DFT-r2SCAN run on hafnium tantalum carbide (HfTaC2) (space group R-3m) finished: unit cell volume (hexagonal axes) = 140.6 Å³, number of atoms in the cell = 12
r2SCAN+rVV10 run on GeBiSbTe4 (space group R3m) finished: unit-cell volume (hexagonal axes) = 668.8 Å³, number of atoms in the cell = 21
DFT-PBEsol run on CuAuInAlTe4 (space group C2) finished: cell volume = 472.4 Å³, number of formula units Z = 2
DFT-r2SCAN run on LaHfNO2 (space group Pmma) finished: volume of the conventional unit cell = 141.2 Å³, number of atoms in the cell = 10